When Zn6PtMg2 (P-3m1) is calculated with r2SCAN meta-GGA, the distance to the convex hull is 77 meV per atom, the E_coh is 2.24 eV per atom, the Fermi-level density of states is 0.32 per eV per atom, the Sommerfeld parameter γ from the bare DOS at E_F is 6.75 mJ/(mol K²), the density is 7.28 g cm⁻³ and the ΔE_f with SOC is -0.245 eV per atom.
When Cr2Ca3Li4N6 (C2/m) is calculated with r2SCAN meta-GGA, the distance to the convex hull is 3 meV per atom, the E_coh is 4.15 eV per atom, the Fermi-level density of states is 0.06 per eV per atom, the Sommerfeld parameter γ from the bare DOS at E_F is 2.2 mJ/(mol K²) and the density is 3.23 g cm⁻³.
When AlInCo2Ir2Hf2 (P-4m2) is calculated with PBEsol+DMFT, the electronic specific heat coefficient is 40.776 mJ/(mol K²).
We ran PBEsol+DMFT on MnSr3N3 (P63/m) (+1% isotropic strain within the (0001) plane) and found that its electronic specific heat coefficient is 46.032 mJ/(mol K²).
We ran r2SCAN meta-GGA on Hf3C2N (Immm) and found that its distance to the convex hull is 0.0 meV per atom, its E_coh is 7.95 eV per atom, its Fermi-level density of states is 0.17 per eV per atom, its Sommerfeld parameter γ from the bare DOS at E_F is 2.46 mJ/(mol K²), its density is 13.01 g cm⁻³ and its ΔE_f with SOC is -1.425 eV per atom.
We ran r2SCAN+rVV10 on amorphous Ge22S48Si24Te6 (remark: a learned potential made the glass) and found that its vibrational entropy (300 K) is 3.55 k_B per atom and its ZPE is 46.7 meV per atom.
We ran r2SCAN+rVV10, harmonic, at constant volume on BeAg2SiTe4 (I-4) and found that its harmonic heat capacity at 298 K by r2SCAN is 184.0 J/(mol K).
We ran r2SCAN meta-GGA on PtTa (P4/mmm) and found that its S at 298.15 K is 76.26 J/(mol K).
We ran r2SCAN meta-GGA on Ta3ZrCa4N8 (R-3m) and found that its distance to the convex hull is 13 meV per atom, its E_coh is 6.28 eV per atom, its Fermi-level density of states is 0.27 per eV per atom, its Sommerfeld parameter γ from the bare DOS at E_F is 10.1 mJ/(mol K²), its density is 7.65 g cm⁻³ and its ΔE_f with SOC is -1.516 eV per atom.
When Ga2PtO5 (C2/m) is calculated with r2SCAN, quasi-harmonic to first order, at constant pressure, with the electrons' part, if any, the heat capacity at constant pressure at room temperature (r2SCAN) is 144.8 J/(mol K).
We ran r2SCAN meta-GGA on Zn3AuAg (Pnma) and found that its distance to the convex hull is 58 meV per atom, its E_coh is 2.23 eV per atom, its Fermi-level density of states is 0.24 per eV per atom, its Sommerfeld parameter γ from the bare DOS at E_F is 2.85 mJ/(mol K²), its density is 10.58 g cm⁻³ and its ΔE_f with SOC is -0.094 eV per atom.
When TaEu2CaO6 (P21/c) is calculated with r2SCAN meta-GGA, the distance to the convex hull is 0.0 meV per atom, the E_coh is 6.50 eV per atom, the Fermi-level density of states is 1.04 per eV per atom, the Sommerfeld parameter γ from the bare DOS at E_F is 24.5 mJ/(mol K²), the density is 7.55 g cm⁻³ and the ΔE_f with SOC is -3.359 eV per atom.
We ran r2SCAN meta-GGA on Co2SrP2N (I4/mmm) and found that its distance to the convex hull is 39 meV per atom, its E_coh is 4.63 eV per atom, its Fermi-level density of states is 0.33 per eV per atom, its Sommerfeld parameter γ from the bare DOS at E_F is 4.68 mJ/(mol K²) and its density is 5.83 g cm⁻³.
When Pt3Se4 (R-3m) is calculated with r2SCAN+rVV10, the distance to the convex hull is 24 meV per atom, the E_coh is 4.55 eV per atom, the Fermi-level density of states is 0.31 per eV per atom, the Sommerfeld parameter γ from the bare DOS at E_F is 5.11 mJ/(mol K²), the density is 10.7 g cm⁻³ and the ΔE_f with SOC is -0.372 eV per atom.
We ran PBEsol+DMFT on Ni6In2C (Fm-3m) and found that its electronic specific heat coefficient is 20.187 mJ/(mol K²).
When ZnSrSbH (P4/nmm) is calculated with r2SCAN meta-GGA, the distance to the convex hull is 94 meV per atom, the E_coh is 2.69 eV per atom, the Fermi-level density of states is 0.016 per eV per atom, the Sommerfeld parameter γ from the bare DOS at E_F is 0.16 mJ/(mol K²), the density is 5.33 g cm⁻³ and the ΔE_f with SOC is -0.657 eV per atom.
We ran r2SCAN meta-GGA on RhY5 (C2/m) and found that its distance to the convex hull is 86 meV per atom, its E_coh is 4.60 eV per atom, its Fermi-level density of states is 0.77 per eV per atom, its Sommerfeld parameter γ from the bare DOS at E_F is 10.92 mJ/(mol K²) and its density is 5.22 g cm⁻³.
When SnGa2Ni9 (P4/mmm) is calculated with r2SCAN meta-GGA, the distance to the convex hull is 9 meV per atom, the E_coh is 4.46 eV per atom, the Fermi-level density of states is 0.59 per eV per atom, the Sommerfeld parameter γ from the bare DOS at E_F is 16.7 mJ/(mol K²), the density is 9.40 g cm⁻³ and the ΔE_f with SOC is -0.221 eV per atom.
When IrTi2WO8 (Cmm2) is calculated with PBEsol+DMFT, the electronic specific heat coefficient is 7.10 mJ/(mol K²).
When Pd2HfLi (Fm-3m) is calculated with PBEsol+DMFT, the electronic specific heat coefficient is 6.212 mJ/(mol K²).
We ran r2SCAN meta-GGA on Sn4Co4YGe2 (I-42m) and found that its distance to the convex hull is 90 meV per atom, its E_coh is 4.15 eV per atom, its Fermi-level density of states is 0.41 per eV per atom, its Sommerfeld parameter γ from the bare DOS at E_F is 10.8 mJ/(mol K²), its density is 8.21 g cm⁻³ and its ΔE_f with SOC is -0.163 eV per atom.
When SrSnO3 (strontium tin oxide) (Cmcm) is calculated with PET-OMAD-S (machine-learned potential), the lowest zone-centre optic mode frequency (negative when imaginary) is 86.50 cm⁻¹, the mean coefficient of linear thermal expansion at room temperature is 9.446 ppm/K, the mean Gruneisen parameter ⟨γ⟩ (300 K) is 1.437, the C_p(300 K) is 103.25 J/(mol K) and the S at 298.15 K is 108.20 J/(mol K).
When Sn3In3Au4 (Cm) is calculated with r2SCAN meta-GGA, the distance to the convex hull is 10 meV per atom, the E_coh is 3.27 eV per atom, the Fermi-level density of states is 0.32 per eV per atom, the Sommerfeld parameter γ from the bare DOS at E_F is 7.5 mJ/(mol K²), the density is 10.46 g cm⁻³ and the ΔE_f with SOC is -0.212 eV per atom.
When TiZrHf6N2 (Fm-3m) is calculated with PBEsol+DMFT, the electronic specific heat coefficient is 24.40 mJ/(mol K²).
When Pt6MoNb (P-6m2) is calculated with PBEsol+DMFT, the electronic specific heat coefficient is 12.208 mJ/(mol K²).
We ran r2SCAN+rVV10 on NbFeSe2 (P21/c) and found that its distance to the convex hull is 152 meV per atom, its E_coh is 4.91 eV per atom, its Fermi-level density of states is 0.19 per eV per atom, its Sommerfeld parameter γ from the bare DOS at E_F is 1.84 mJ/(mol K²) and its density is 6.28 g cm⁻³.
When Ta2NiTe2O10 (P-1) is calculated with r2SCAN+U, the Cv (T = 50 K) is 48 J/(mol K), the Cv (T = 100 K) is 123 J/(mol K), the Cv (T = 200 K) is 228 J/(mol K), the Cv (T = 298 K) is 284 J/(mol K), the Cv (T = 600 K) is 345 J/(mol K) and the Cv (T = 1000 K) is 363 J/(mol K).
We ran r2SCAN+U on SmMnO3 (Pnma) and found that its entropy of lattice vibrations at 50 K is 6.0 J/(mol K), its entropy of lattice vibrations at 100 K is 23.5 J/(mol K), its entropy of lattice vibrations at 200 K is 64.5 J/(mol K), its entropy of lattice vibrations at 298 K is 100.5 J/(mol K), its entropy of lattice vibrations at 600 K is 177.0 J/(mol K) and its entropy of lattice vibrations at 1000 K is 238.5 J/(mol K).
We ran PBEsol+DMFT on Pd3Co2In2 (C2/m) (+3% biaxial strain in the (100) plane, other dimensions held) and found that its electronic specific heat coefficient is 95.41 mJ/(mol K²).
We ran PBEsol+DMFT on CoNb5 (P4/mmm) and found that its electronic specific heat coefficient is 17.328 mJ/(mol K²).
We ran r2SCAN meta-GGA on Sn2MgCaBa (I-4m2) and found that its distance to the convex hull is 89 meV per atom, its E_coh is 3.11 eV per atom, its Fermi-level density of states is 0.21 per eV per atom, its Sommerfeld parameter γ from the bare DOS at E_F is 2.50 mJ/(mol K²), its density is 4.42 g cm⁻³ and its ΔE_f with SOC is -0.642 eV per atom.
We ran r2SCAN meta-GGA on Sn2Pt3PdLa2 (P3m1) and found that its distance to the convex hull is 49 meV per atom, its E_coh is 5.43 eV per atom, its Fermi-level density of states is 0.53 per eV per atom, its Sommerfeld parameter γ from the bare DOS at E_F is 10.08 mJ/(mol K²), its density is 11.3 g cm⁻³ and its ΔE_f with SOC is -0.958 eV per atom.